Simulation summary

With HSE06 hybrid DFT, we obtain for Ca2RhPt3 (space group R-3m) a volume of the unit cell (hexagonal axes) of 330.0 Å³ and a number of formula units Z of 3. With DFT (PBE), we obtain for AsGaIn₂Sb₂ (space group Cm) a volume of the unit cell of 382.7 Å³ and a number of formula units Z of 2. Calculations on Ge₄Mn₃MoSm₂ (space group P4̄m2) with r2SCAN meta-GGA yield a volume of the unit cell of 186.6 Å³, a number of atoms in the cell of 10 and a volume per atom of 18.66 Å³. With r2SCAN meta-GGA, we obtain for CuHfZn (space group Immm) a volume of the unit cell of 187.8 Å³ and a number of formula units Z of 4. Calculations on B₂Ir₂PdZn (space group Cc) with PET-MAD-S 1.6 (machine-learned potential) yield a volume of the unit cell of 295.3 Å³ and a number of atoms in the cell of 24. With PET-MAD-S 1.6 (machine-learned potential), we obtain for In₄NPSb₂ (space group Amm2) a volume of the unit cell (Z = 2) of 429.9 Å³. Calculations on BiBrCd₂ (space group Pna2₁) with r²SCAN+rVV10 yield a volume of the unit cell of 557.8 Å³, a number of atoms in the cell of 16 and a volume per atom of 34.86 Å³. Calculations on cubic perovskite BaO₃Zr with optB88-vdW yield a volume of the unit cell (5 atoms) of 75.56 Å³. With MS2, we obtain for antiferroelectric orthorhombic NaNbO₃ (space group Pbcm) a volume of the unit cell of 473.6 Å³ and a number of formula units Z of 8. Calculations on Ge₂SSe (space group Pmn2₁) with rev-vdW-DF2 yield a volume of the unit cell (8 atoms) of 177.4 Å³. With DFT (PBEsol), we obtain for Si₆TaTiV (space group P2) a volume of the unit cell (Z = 1) of 122.0 Å³. Calculations on Pb3Zn5S6Se2 (space group P3m1) with r2SCAN meta-GGA yield a volume of the unit cell of 398.5 Å³, a number of atoms in the cell of 16 and a volume per atom of 24.90 Å³.